Computed values

We ran MACE-MPA-0 (machine-learned potential) on KBa2BiO5 (space group Immm) and found that its unit cell volume is 357.7 Å³, its number of atoms in the cell is 18 and its volume per atom is 19.87 Å³.

We ran r2SCAN+rVV10 on TiCu3Al2 (space group P63/mmc) and found that its unit cell volume is 160.5 Å³ and its number of formula units Z is 2.